Calculated properties

formula; space group; functional; result
LaPt2TiZn; I-4m2, tetragonal; r2SCAN; "states at the Fermi level per eV per atom of its element (La 5d) 0.92; states at the Fermi level per eV per atom of its element (La 4f) 0.11; states at the Fermi level per eV per atom of its element (Ti 3d) 2.06; states at the Fermi level per eV per atom of its element (Pt 5d) 0.24; states at the Fermi level per eV per atom of its element (Zn 3d) 0.008"
BaCaF5; Pmmm, orthorhombic; r2SCAN; "states at the Fermi level per eV per atom of its element (Ba 5d) 0.025; states at the Fermi level per eV per atom of its element (Ca 3d) 0.015; states at the Fermi level per eV per atom of its element (F 2p) 0.77"
cubic Laves phase Fe2Yb; Fd-3m, cubic; r2SCAN; "states at the Fermi level per eV per atom of its element (Yb 5d) 0.64; states at the Fermi level per eV per atom of its element (Yb 4f) 0.67; states at the Fermi level per eV per atom of its element (Fe 3d) 0.64"
BaCoGe; Cmme, orthorhombic; r2SCAN+rVV10; "states at the Fermi level per eV per atom of its element (Ba 5d) 0.61; states at the Fermi level per eV per atom of its element (Co 3d) 0.41; states at the Fermi level per eV per atom of its element (Ge 4s) 0.015; states at the Fermi level per eV per atom of its element (Ge 4p) 0.22"
La4PtZn3; P4/mmm, tetragonal; r2SCAN; "states at the Fermi level per eV per atom of its element (La 5d) 1.23; states at the Fermi level per eV per atom of its element (La 4f) 0.12; states at the Fermi level per eV per atom of its element (Pt 5d) 0.19; states at the Fermi level per eV per atom of its element (Zn 3d) 0.020"
F3Zn; Pm-3m, cubic; r2SCAN; "states at the Fermi level per eV per atom of its element (Zn 3d) 0.39; states at the Fermi level per eV per atom of its element (F 2p) 0.36"
GaGeMn2Rh4; R-3m, rhombohedral; r2SCAN; "states at the Fermi level per eV per atom of its element (Mn 3d) 0.14; states at the Fermi level per eV per atom of its element (Rh 4d) 0.12; states at the Fermi level per eV per atom of its element (Ga 4s) 0.011; states at the Fermi level per eV per atom of its element (Ga 4p) 0.081; states at the Fermi level per eV per atom of its element (Ge 4s) 0.012; states at the Fermi level per eV per atom of its element (Ge 4p) 0.10"
Ca2GeRh; Amm2, orthorhombic; r2SCAN; "states at the Fermi level per eV per atom of its element (Ca 3d) 0.29; states at the Fermi level per eV per atom of its element (Rh 4d) 0.53; states at the Fermi level per eV per atom of its element (Ge 4s) 0.015; states at the Fermi level per eV per atom of its element (Ge 4p) 0.64"
Ag2Ni2O5; Fmmm, orthorhombic; r2SCAN+U; "states at the Fermi level per eV per atom of its element (Ag 4d) 0.34; states at the Fermi level per eV per atom of its element (Ni 3d) 0.15; states at the Fermi level per eV per atom of its element (O 2p) 0.39"
C3Hf4P3W2; C2/c, monoclinic; r2SCAN; "states at the Fermi level per eV per atom of its element (Hf 5d) 0.33; states at the Fermi level per eV per atom of its element (W 5d) 0.55; states at the Fermi level per eV per atom of its element (C 2p) 0.059; states at the Fermi level per eV per atom of its element (P 3p) 0.077"
Au6CuPd5; Cmmm, orthorhombic; r2SCAN; "states at the Fermi level per eV per atom of its element (Pd 4d) 0.33; states at the Fermi level per eV per atom of its element (Cu 3d) 0.061; states at the Fermi level per eV per atom of its element (Au 5d) 0.13"
Ag4BiMg; F-43m, cubic; r2SCAN; "states at the Fermi level per eV per atom of its element (Ag 4d) 0.040; states at the Fermi level per eV per atom of its element (Bi 6s) 0.053; states at the Fermi level per eV per atom of its element (Bi 6p) 0.60"